Computed values

We ran DFT-LDA on HfNbS2Te2 (P3m1) (remark: doubtful: it includes the strain energy of another functional's geometry) and found that its ΔH<sub>f</sub> is -0.98 eV per atom.